DFT results

compound; space group; method; result; experiment
K2Cu2GeBr6; C2/m; r2SCAN+rVV10 shifted to the HSE06 gap; "refractive index at long wavelengths 2.09; electronic permittivity 4.38; refractive index at 589 nm 2.25; birefringence at long wavelengths 0.117; birefringence at 589 nm 0.155; onset of direct absorption at 1 per μm 2.74 eV"; -
CsF₆SrTi; Imma, orthorhombic; r2SCAN+U shifted to the HSE06 gap; "refractive index at long wavelengths 1.48; electronic permittivity 2.20; refractive index at 589 nm 1.49; birefringence at long wavelengths 0.025; birefringence at 589 nm 0.026; Abbe number 73"; -
CsRbTe₂Tl₂; P-3m1, trigonal; r2SCAN shifted to the HSE06 gap with spin–orbit coupling; "refractive index at long wavelengths 2.87; electronic permittivity 8.25; refractive index at 589 nm 3.84; birefringence at long wavelengths 0.181; birefringence at 589 nm 0.126; onset of direct absorption at 1 per μm 1.66 eV"; -
BaCdFP; P4/nmm, tetragonal; r2SCAN shifted to the HSE06 gap; "refractive index at long wavelengths 2.61; electronic permittivity 6.79; refractive index at 589 nm 2.91; birefringence at long wavelengths 0.168; birefringence at 589 nm 0.299; onset of direct absorption at 1 per μm 2.41 eV"; -
Fr₂I₆LiLu; Fm-3m, cubic; r2SCAN+rVV10 shifted to the HSE06 gap; "refractive index at long wavelengths 1.97; electronic permittivity 3.90; refractive index at 589 nm 2.04; Abbe number 21; onset of direct absorption at 1 per μm 4.48 eV; calculated onset above band gap 0.19 eV"; -
WOBr₄ (tungsten oxytetrabromide); I4, tetragonal; r2SCAN+rVV10 shifted to the HSE06 gap; "refractive index at long wavelengths 2.65; electronic permittivity 7.03; refractive index at 589 nm 3.56; birefringence at long wavelengths 0.499; birefringence at 589 nm 1.302; onset of direct absorption at 1 per μm 1.81 eV"; -
LiN₂Pa; I4₁/amd, tetragonal; r2SCAN shifted to the HSE06 gap with spin–orbit coupling; "refractive index at long wavelengths 2.58; electronic permittivity 6.68; refractive index at 589 nm 2.76; birefringence at long wavelengths 0.045; birefringence at 589 nm 0.092; onset of direct absorption at 1 per μm 2.61 eV"; -
åkermanite (dicalcium magnesium disilicate); -; r2SCAN shifted to the HSE06 gap; "refractive index at long wavelengths 1.64; electronic permittivity 2.68; refractive index at 589 nm 1.65; birefringence at long wavelengths 0.009; birefringence at 589 nm 0.009; Abbe number 64"; refractive index = 1.633 (akermanite, single crystal, at 589 nm, single listed index), size of the birefringence = 0.006 (åkermanite)